According to r2SCAN+rVV10, hexagonal Na₃Sb has a mass per unit volume of 2.75 g/cc, a signed distance to the hull of all other phases (positive above) of -84 meV/atom and a cohesive energy (E_coh) of 2.11 eV per atom. In experiments on it, the density is 2.67 g/cm³ (hexagonal, calculated density).
At the DFT-r2SCAN level, Cs2PtC2 (space group P-3m1) shows a mass per unit volume of 5.51 g/cc and a cohesive energy (E_coh) of 4.63 eV per atom.
At the DFT-r2SCAN level, tetragonal TlSrF₃ (space group P4/nmm) shows a mass per unit volume of 6.06 g/cc, a signed distance to the hull of all other phases (positive above) of 5 meV/atom and a cohesive energy (E_coh) of 4.60 eV per atom.
At the DFT-PBEsol level, Cu (under biaxial strain of +0.8% in the (001) plane) shows a mass per unit volume of 9.302 g/cc, a nearest-neighbor distance averaged over all atoms of 2.514 Å, a shortest Cu–neighbor distance in the first coordination shell of 2.514 Å, a longest Cu–X distance (X = first-shell neighbor) of 2.539 Å and a lattice strain perpendicular to the (001) planes of -1.250 %. As measured, unstrained Cu (fcc, Fm-3m) has a density of 8.9 g/cm³.
At the DFT-PBE level, NiB2S2 (space group P-3m1) shows a mass per unit volume of 3.97 g/cc, a signed distance to the hull of all other phases (positive above) of 448 meV/atom, a cohesive energy (E_coh) of 4.61 eV per atom and a Fermi-level density of states of 0.39 per eV per atom.
At the r2SCAN+rVV10 level, rhombohedral Pd₃AuTl₂Se (space group R3̄m) shows a mass per unit volume of 12.11 g/cc, a signed distance to the hull of all other phases (positive above) of 105 meV/atom, a cohesive energy (E_coh) of 3.72 eV per atom and a Fermi-level density of states of 0.37 per eV per atom.
At the DFT-r2SCAN level, ScCuAl (space group Amm2) shows a mass per unit volume of 4.63 g/cc, a signed distance to the hull of all other phases (positive above) of 47 meV/atom, a cohesive energy (E_coh) of 4.28 eV per atom and a Fermi-level density of states of 0.70 per eV per atom.
At the DFT-r2SCAN level, rhombohedral NaLi₂AlF₆ (space group R3) shows a mass per unit volume of 2.96 g/cc, a signed distance to the hull of all other phases (positive above) of 36 meV/atom and a cohesive energy (E_coh) of 4.73 eV per atom.
According to r2SCAN+rVV10, Rb2TiBr6 (space group Fm-3m) has a mass per unit volume of 4.13 g/cc, a signed distance to the hull of all other phases (positive above) of -68 meV/atom and a cohesive energy (E_coh) of 3.43 eV per atom.
At the DFT-r2SCAN level, tetragonal Be₂TiO₄ (space group I4̄2d) shows a mass per unit volume of 3.57 g/cc, a signed distance to the hull of all other phases (positive above) of 140 meV/atom and a cohesive energy (E_coh) of 6.37 eV per atom.
At the DFT-r2SCAN level, VCrPtGa (space group F-43m) shows a mass per unit volume of 10.87 g/cc, a cohesive energy (E_coh) of 4.49 eV per atom and a Fermi-level density of states of 0.47 per eV per atom.
According to r2SCAN+rVV10, orthorhombic Mn₂NCl (space group Pna2₁) has a mass per unit volume of 3.92 g/cc, a signed distance to the hull of all other phases (positive above) of 181 meV/atom and a cohesive energy (E_coh) of 4.10 eV per atom.